TlCrO4Br (space group C2/m) was studied in DFT (r2SCAN), where its number of electrons in occupied 4p states per Br atom equals 5.2, its VBM-referenced center of mass of the occupied Br 4p partial DOS equals -1.38 eV, its number of electrons in occupied 2p states per O atom equals 4.7 and its VBM-referenced center of mass of the occupied O 2p partial DOS equals -2.40 eV. OsAlBiO6 (space group P312) was studied in DFT (r2SCAN), where its nearest-neighbour Al–O distance equals 1.90 Å, its nearest-neighbour Os–O distance equals 1.92 Å and its nearest-neighbour Bi–O distance equals 2.36 Å. MnLiKS2 (space group I-4m2) was studied in hybrid DFT (HSE06), where its calculated E_g^dir equals 3.90 eV. Within DFT (r2SCAN), Pb7Se3Te4 (space group R3m) is found to have a reciprocal of the direction-averaged inverse hole effective mass of 0.158 m₀.